Calculated properties

[DFT (r2SCAN)] KScMo2O8 (P-3m1): number of electrons in occupied 2p states per O atom = 4.8, band center ε_2p − E_VBM of occupied O states = -1.70 eV
[DFT (r2SCAN)] LaYNiRh (#38): number of electrons in occupied 3d states per Ni atom = 8.9, mean energy of the filled nickel 3d states measured from the Fermi level = -1.73 eV, number of electrons in occupied 4d states per Rh atom = 8.5, mean energy of the filled rhodium 4d states measured from the Fermi level = -2.43 eV
[DFT (r2SCAN)] RaAl2Si2O8 (#147): number of electrons in occupied 3p states per Al atom = 0.7, band center ε_3p − E_VBM of occupied Al states = -3.25 eV, number of electrons in occupied 3p states per Si atom = 0.9, band center ε_3p − E_VBM of occupied Si states = -3.66 eV, number of electrons in occupied 2p states per O atom = 5.2, band center ε_2p − E_VBM of occupied O states = -2.08 eV
[DFT (r2SCAN)] Er2Mg3Ru (#123): number of electrons in occupied 5d states per Er atom = 2.2, mean energy of the filled erbium 5d states measured from the Fermi level = -1.81 eV, number of electrons in occupied 4d states per Ru atom = 7.4, mean energy of the filled ruthenium 4d states measured from the Fermi level = -1.94 eV